First-principles data

DFT (r2SCAN) predicts that SrCaAu2Ge2 (P-3m1) has a volume of 24 Å³ per atom.

vdW-DF predicts that Y₄Se₃SCl₄ (Fmm2, No. 42) has a volume of 30 Å³ per atom.